Simulation summary

Calculations on the Hf self-interstitial in Hf$_{3}$GeO$_{8}$ in P$\bar{4}$3m, no. 215 with r2SCAN with HSE06 band edges yield a transition level above valence band (-2/-3) of 5.78 eV and a transition level below conduction band (-2/-3) of 0.33 eV.
Calculations on Ga on the Al site in strontium gallium aluminum selenide Sr$_{2}$GaAlSe$_{5}$ in Cmc2$_{1}$, no. 36 with r2SCAN+rVV10 with HSE06 band edges yield a transition level above valence band (+1/0) of 0.23 eV, a transition level below conduction band (+1/0) of 2.04 eV, a transition level above valence band (0/-1) of 1.96 eV and a transition level below conduction band (0/-1) of 0.30 eV.
With DD-RSH-CAM, we obtain for a Li-for-Zn substitution in chalcopyrite zinc germanium arsenide a transition level above valence band (0/-1) of 0.01 eV and a transition level below conduction band (0/-1) of 1.16 eV.
With hybrid DFT (HSE06), we obtain for a Si-for-As substitution neighboring a vacant B site in zinc-blende boron arsenide (remark: at or just beyond a band edge in HSE06) a transition level above valence band (+1/0) of -0.03 eV and a transition level below conduction band (+1/0) of 1.86 eV.
With r2SCAN with HSE06 band edges, we obtain for an interstitial H atom in ordered Hf$_{0.5}$Ti$_{0.5}$O$_{2}$ in P$\bar{1}$, no. 2 (remark: further charges may be stable) a transition level above valence band (+1/0) of 4.04 eV and a transition level below conduction band (+1/0) of 0.87 eV.
With r2SCAN with HSE06 band edges, we obtain for Pb on the Li site in rubidium lithium lead oxide Rb$_{2}$Li$_{14}$Pb$_{3}$O$_{14}$ in Immm, no. 71 (site 16o at 0.23 0.34 0.13) (remark: further charges may be stable) a transition level above valence band (+3/+1) of 1.33 eV and a transition level below conduction band (+3/+1) of 2.09 eV.
Calculations on a La-for-Ca substitution in calcium indate in Fd$\bar{3}$m, no. 227 with r2SCAN with HSE06 band edges (remark: further charges may be stable) yield a transition level above valence band (+1/0) of 3.51 eV and a transition level below conduction band (+1/0) of 0.05 eV.
With r2SCAN+rVV10 with HSE06 band edges, we obtain for the In self-interstitial in indium(III) bromide in R$\bar{3}$, no. 148 (remark: further charges may be stable) a transition level above valence band (+3/+2) of 1.74 eV, a transition level below conduction band (+3/+2) of 2.06 eV, a transition level above valence band (+2/+1) of 1.84 eV, a transition level below conduction band (+2/+1) of 1.97 eV, a transition level above valence band (+1/-1) of 3.19 eV and a transition level below conduction band (+1/-1) of 0.61 eV.
With DD-RSH-CAM, we obtain for a Mg-for-Sc substitution in B-type scandium oxide in C2/m, no. 12 (site 4i at 0.47 0 0.18) (remark: further charges may be stable) a transition level above valence band (+1/-1) of 1.51 eV and a transition level below conduction band (+1/-1) of 4.91 eV.
Calculations on a vacant Zn site in ordered Hg$_{0.25}$Zn$_{0.75}$Te in Pmn2$_{1}$, no. 31 (site 2a at 0 0.83 0.5) with r2SCAN+rVV10 with HSE06 band edges yield a transition level above valence band (0/-2) of 0.40 eV and a transition level below conduction band (0/-2) of 1.25 eV.
With r2SCAN with HSE06 band edges, we obtain for an interstitial H atom in strontium yttrium oxide in Cmcm, no. 63 a transition level above valence band (+1/-1) of 3.97 eV and a transition level below conduction band (+1/-1) of 0.73 eV.
Calculations on a N-for-S substitution in ScPSe$_{3}$S in P$\bar{1}$, no. 2 with hybrid DFT (HSE06) yield a transition level above valence band (+1/-1) of 0.55 eV and a transition level below conduction band (+1/-1) of 1.45 eV.
With r2SCAN with HSE06 band edges, we obtain for a La-for-Ca substitution in calcium orthostannate in Pbam, no. 55 a transition level above valence band (+1/0) of 4.46 eV and a transition level below conduction band (+1/0) of 0.04 eV.
With r2SCAN+rVV10 with HSE06 band edges, we obtain for a La-for-Ca substitution in C$_{12}$H$_{16}$CaK$_{2}$N$_{12}$O$_{16}$ in C2/m, no. 12 (remark: further charges may be stable) a transition level above valence band (+1/0) of 4.62 eV and a transition level below conduction band (+1/0) of 1.59 eV.
Calculations on an O-for-As substitution in magnesium arsenide MgAs$_{4}$ in P4$_{1}$2$_{1}$2, no. 92 (site 8b at 0.02 0.9 0.13) with r2SCAN with HSE06 band edges yield a transition level above valence band (+1/0) of 0.26 eV, a transition level below conduction band (+1/0) of 1.22 eV, a transition level above valence band (0/-1) of 0.71 eV and a transition level below conduction band (0/-1) of 0.76 eV.
Calculations on N on O's site in AgVO3·H2O in Pnma (site 4c at 0.12 0.25 0.95) with hybrid DFT (HSE06) yield a transition level above valence band (+1/0) of 0.51 eV, a transition level below conduction band (+1/0) of 2.82 eV, a transition level above valence band (0/-1) of 1.27 eV and a transition level below conduction band (0/-1) of 2.06 eV.
Calculations on the Zn self-interstitial in zinc molybdenum oxide Zn$_{3}$Mo$_{2}$O$_{9}$ in P2$_{1}$/m, no. 11 with r2SCAN with HSE06 band edges (remark: further charges may be stable) yield a transition level above valence band (+2/+1) of 3.21 eV, a transition level below conduction band (+2/+1) of 1.28 eV, a transition level above valence band (+1/0) of 3.27 eV and a transition level below conduction band (+1/0) of 1.22 eV.
With r2SCAN with HSE06 band edges, we obtain for a La-for-Ba substitution in scheelite-type barium molybdate in I4$_{1}$/a, no. 88 (remark: further charges may be stable) a transition level above valence band (+1/0) of 4.24 eV and a transition level below conduction band (+1/0) of 1.34 eV.
With DFT (r2SCAN), we obtain for Cd on Hf's site in amorphous HfO2 (mean over sites) (remark: the same calculation in HSE06 failed its lab check; a learned potential made the glass) a transition level above valence band (0/-1) of 0.89 eV, a transition level above valence band (-1/-2) of 0.62 eV and a transition level above valence band (0/-2) of 0.75 eV.
Calculations on As on Sn's site in Heusler Ru2TiSn in Fm-3m with r2SCAN with HSE06 band edges (remark: further charges may be stable) yield a transition level above valence band (+1/0) of 0.67 eV and a transition level below conduction band (+1/0) of 0.00 eV.
Calculations on a Cl-for-O substitution in β-calcium tetraborate (site 2a at 0 0.78 0.6) with r2SCAN with HSE06 band edges (remark: further charges may be stable) yield a transition level above valence band (+1/-1) of 5.58 eV and a transition level below conduction band (+1/-1) of 3.01 eV.
Calculations on Na on Ta's site in amorphous Ta2O5 (mean over sites) with hybrid DFT (HSE06) (remark: this method failed its lab check; a learned potential made the glass) yield a transition level above valence band (-2/-3) of 2.53 eV, a transition level below conduction band (-2/-3) of 2.35 eV, a transition level above valence band (-3/-4) of 1.73 eV, a transition level below conduction band (-3/-4) of 3.15 eV, a transition level above valence band (-2/-4) of 2.13 eV and a transition level below conduction band (-2/-4) of 2.75 eV.
Calculations on a Ni-for-Al substitution in gold aluminum selenide AuAlSe$_{2}$ in Ibam, no. 72 with r2SCAN+rVV10 with HSE06 band edges yield a transition level above valence band (0/-1) of 0.01 eV, a transition level below conduction band (0/-1) of 2.02 eV, a transition level above valence band (-1/-2) of 1.82 eV and a transition level below conduction band (-1/-2) of 0.21 eV.
Calculations on a F-for-S substitution in wurtz-stannite Ag$_{2}$CdSiS$_{4}$ (site 2a at 0 0.39 0.87) with r2SCAN with HSE06 band edges yield a transition level above valence band (+1/-1) of 1.57 eV and a transition level below conduction band (+1/-1) of 0.63 eV.